Crystal & Space group & Method & Splitting of the top two valence bands [eV] \\
\hline
Sn4GeTe5 & I4 & r²SCAN+rVV10 & 0.30 \\